Task: estimate the the RPA on formation and cohesion (on r2SCAN's orbitals) result for orthorhombic Sc3MgC4 (Immm).
Answer: compound formation energy from RPA total energies -0.43 eV per atom and RPA atomization energy per atom 5.63 eV per atom

Task: estimate the the RPA on formation and cohesion (on r2SCAN's orbitals) result for trigonal KHf2N3 (P-3m1).
Answer: compound formation energy from RPA total energies -1.49 eV per atom

Task: estimate the the RPA on formation and cohesion (on r2SCAN's orbitals) result for cubic Sc4C3 (I-43d).
Answer: compound formation energy from RPA total energies -0.64 eV per atom and RPA atomization energy per atom 5.94 eV per atom

Task: estimate the the RPA on formation and cohesion (on r2SCAN's orbitals) result for orthorhombic MgNi5As2 (Immm) (remark: from grey As).
Answer: compound formation energy from RPA total energies -0.25 eV per atom

Q: What does the RPA on formation and cohesion (on r2SCAN's orbitals) give for Na2CuAs (Cmcm)?
A: The compound formation energy from RPA total energies is -0.49 eV per atom and the RPA atomization energy per atom is 2.51 eV per atom.

Task: estimate the the RPA on formation and cohesion (on r2SCAN's orbitals) result for tetragonal magnesium germanium nitride (MgGeN2) (I-42d).
Answer: compound formation energy from RPA total energies -0.69 eV per atom and RPA atomization energy per atom 4.38 eV per atom

Q: What does the RPA on formation and cohesion (on r2SCAN's orbitals) give for trigonal ZnBeWMoN4 (P3m1)?
A: The compound formation energy from RPA total energies is -0.56 eV per atom and the RPA atomization energy per atom is 5.33 eV per atom.

Q: What does the RPA on formation and cohesion (on r2SCAN's orbitals) give for orthorhombic Mn2Ir3Al (Cmmm) (remark: from α-Mn)?
A: The compound formation energy from RPA total energies is -0.58 eV per atom.